DFT results

1. PtCu2Al3 (P4/mmm): OFR2 unit cell volume 80.43 Å³, number of formula units Z 1
2. RbMnC2O6 (P-1): r²SCAN+U unit cell volume (Z = 1) 131.4 Å³, volume per atom 13.14 Å³
3. TaPdF6 (Fm-3m): SOGGA unit-cell volume 616.3 Å³, number of formula units Z 4
4. Sn2TiS6 (P-3m1): optB88-vdW cell volume V 200.6 Å³, number of formula units Z 1, volume per atom 22.28 Å³
5. Ni3Mo (P63/mmc): DFT-r2SCAN volume of the conventional unit cell 92.82 Å³, number of formula units Z 2, volume per atom 11.60 Å³
6. Cr4YLa3O16 (P-4): r²SCAN+U cell volume (Z = 1) 311.0 Å³
7. HgTi2C2 (P4mm): DFT-PBE unit cell volume (Z = 1) 86.02 Å³, volume per atom 17.20 Å³
8. AlGa2InP4 (P-42m): GFN1-xTB (tight binding) volume of the conventional unit cell 182.8 Å³, number of atoms in the cell 8
9. Ga5N2As3 (Imm2): DFT-HSE06 conventional cell volume 351.0 Å³, number of formula units Z 2
10. AgPd2La (R-3m): DFT-r2SCAN conventional cell volume (hexagonal axes) 256.6 Å³, number of formula units Z 3
11. gamma-CuTi-type AgZr: revTPSS unit cell volume 78.16 Å³, number of formula units Z 2
12. HfAc2N2S2 (I4/mmm): revTPSS unit cell volume (14 atoms) 280.2 Å³
13. Rh2MnAl (Fm-3m): DFT-r2SCAN conventional cell volume 217.4 Å³, number of formula units Z 4, volume per atom 13.59 Å³
14. Al5Ag9Si (R3): DFT-r2SCAN conventional cell volume (hexagonal axes, 45 atoms) 800.8 Å³, volume per atom 17.80 Å³
15. Ta2Ru (I4/mmm): DFT-PBEsol unit cell volume 97.24 Å³, number of atoms in the cell 6
16. Ni5B2 (C2/c): DFT-r2SCAN volume of the conventional unit cell 253.4 Å³, number of atoms in the cell 28
17. cubic double perovskite Pb2CoTeO6: DFT-r2SCAN (remark: not the ground state) unit cell volume (Z = 4) 504.4 Å³
18. PbSi4CGe4 (R3m): DFT-PBE cell volume V (hexagonal axes) 639.1 Å³, number of atoms in the cell 30
19. Pd5NiGe3 (Amm2): TPSS unit cell volume (Z = 2) 260.6 Å³
20. Co2WVZr2Si4 (C222): DFT-HSE06 (remark: doubtful) volume of the conventional unit cell 303.1 Å³, number of formula units Z 2
21. CuZnSr2O4 (Amm2): BEEF-vdW volume of the unit cell 230.9 Å³, number of formula units Z 2
22. Hf3Sr2BaO9 (P-3m1): DFT-r2SCAN cell volume 210.6 Å³, number of atoms in the cell 15, volume per atom 14.04 Å³
23. MgHf (Cmcm): DFT-r2SCAN conventional cell volume (8 atoms) 175.7 Å³, volume per atom 21.96 Å³
24. Os4CeP12 (Im-3): PBE+D3 unit cell volume 519.9 Å³, number of formula units Z 2, volume per atom 15.29 Å³
25. InRbS2 (I4/mcm): WC unit cell volume (Z = 4) 429.9 Å³
26. Ga4MgCdO8 (F-43m): SevenNet-0 (machine-learned potential) unit cell volume (56 atoms) 638.3 Å³
27. FeAl (Pm-3m): EAM (force field) volume of the unit cell (2 atoms) 26.91 Å³
28. TiMoRuIr5 (Pmm2): PET-OMAD-S (machine-learned potential) volume of the unit cell (8 atoms) 112.6 Å³
29. rutile GeO2: PET-OMAD-S (machine-learned potential) cell volume V (Z = 2) 56.50 Å³, volume per atom 9.417 Å³
30. K3Tl2Bi3 (Cmcm): r²SCAN+rVV10 volume of the unit cell (Z = 4) 1155 Å³
31. Lu2La2Te2SeS (P2/m): HSEsol volume of the unit cell 212.6 Å³, number of formula units Z 1, volume per atom 26.57 Å³
32. Cd2AgCu3Ge2Se4Te4 (P1): DFT-HSE06 cell volume V (16 atoms) 429.0 Å³